{"formula": "Ga19Ge47Se34 glass", "xc": "r2SCAN+rVV10", "remark": "a learned potential made the glass", "mass density [g/cc]": 4.98}
{"formula": "Ge12Sb48Te40 glass", "xc": "r2SCAN+rVV10", "remark": "a learned potential made the glass", "mass density [g/cc]": 5.892, "Young modulus [GPa]": 25.650, "mean coordination": 2.884, "mean nearest-neighbour bond distance [angstrom]": 2.840, "formation energy [eV per atom]": 0.060}
{"formula": "amorphous La69Si14Ta12Al5 oxide", "xc": "r2SCAN+rVV10", "remark": "a learned potential made the glass", "mass density [g/cc]": 6.168, "Young modulus [GPa]": 80.749, "cation coordination number (mean)": 6.457, "mean nearest-neighbour bond distance [angstrom]": 2.352, "formation energy [eV per atom]": -3.563}
{"formula": "FeScGaAlN4", "sg": "Pc, monoclinic", "xc": "r2SCAN", "ρ [g/cc]": 4.44, "formation energy with respect to competing phases [meV atom⁻¹]": 151, "cohesive energy [eV per atom]": 5.29}
{"formula": "intermetallic Fe4Ir", "sg": "I4/m, tetragonal", "xc": "r2SCAN", "ρ [g/cc]": 11.09, "formation energy with respect to competing phases [meV atom⁻¹]": 5, "cohesive energy [eV per atom]": 5.29, "DOS at E_F [per eV per atom]": 0.43}
{"formula": "Ba5Ir4As4Br2F4", "sg": "I4/mmm, tetragonal", "xc": "r2SCAN+rVV10", "ρ [g/cc]": 8.03, "formation energy with respect to competing phases [meV atom⁻¹]": 23, "cohesive energy [eV per atom]": 5.31, "DOS at E_F [per eV per atom]": 0.28}
{"formula": "Si0.92Al0.08O1.193N0.511 glass", "xc": "r2SCAN+rVV10", "remark": "a learned potential made the glass", "mass density [g/cc]": 2.535, "Young modulus [GPa]": 125.921, "cation coordination number (mean)": 3.987, "mean nearest-neighbour bond distance [angstrom]": 1.677, "formation energy [eV per atom]": -2.309}
{"formula": "C14H20O2", "sg": "P-1, triclinic", "xc": "r2SCAN+rVV10", "ρ [g/cc]": 1.23}
{"formula": "ordered MgSe0.5S0.5", "sg": "P-4m2, tetragonal", "xc": "r2SCAN", "ρ [g/cc]": 2.71, "formation energy with respect to competing phases [meV atom⁻¹]": 26, "cohesive energy [eV per atom]": 3.77}
{"formula": "RbTbS2 (rubidium terbium sulfide)", "sg": "R-3m, rhombohedral", "xc": "r2SCAN+rVV10", "ρ [g/cc]": 4.71, "formation energy with respect to competing phases [meV atom⁻¹]": -193}
{"formula": "Ni4MoO5", "sg": "I4/m", "xc": "r2SCAN+U", "ρ [g/cc]": 6.93, "formation energy with respect to competing phases [meV atom⁻¹]": 244, "DOS at E_F [per eV per atom]": 0.32}
{"formula": "MgGe3Te4", "sg": "R-3m, rhombohedral", "xc": "r2SCAN+rVV10", "ρ [g/cc]": 5.93, "formation energy with respect to competing phases [meV atom⁻¹]": 65, "cohesive energy [eV per atom]": 3.25}
{"formula": "AgPd2Zn", "sg": "P4/mmm", "case": "started as P4/mmm", "xc": "r2SCAN", "ρ [g/cc]": 10.70, "average nearest-neighbor distance [angstrom]": 2.649, "unit-cell parameter a [angstrom]": 2.949, "lattice parameter c [angstrom]": 6.891, "shortest distance between palladium and a neighbouring atom [angstrom]": 2.589}
{"formula": "Ga4PAs2Bi", "sg": "Amm2, orthorhombic", "xc": "r2SCAN", "ρ [g/cc]": 5.722, "average nearest-neighbor distance [angstrom]": 2.447, "unit-cell parameter a [angstrom]": 4.084, "unit cell dimension b [angstrom]": 8.200, "lattice parameter c [angstrom]": 11.59, "mean distance d_avg of the 4 nearest atoms from the Bi site [angstrom]": 2.628}
{"formula": "AuGaSe2 (gold gallium selenide)", "sg": "I-42d, tetragonal", "xc": "r2SCAN+rVV10", "ρ [g/cc]": 7.29, "formation energy with respect to competing phases [meV atom⁻¹]": 107, "cohesive energy [eV per atom]": 3.41}
{"formula": "MgMo3Co4Ge4 (magnesium molybdenum cobalt germanide)", "sg": "P-43m, cubic", "xc": "r2SCAN+rVV10", "ρ [g/cc]": 7.96, "formation energy with respect to competing phases [meV atom⁻¹]": -28, "cohesive energy [eV per atom]": 4.85}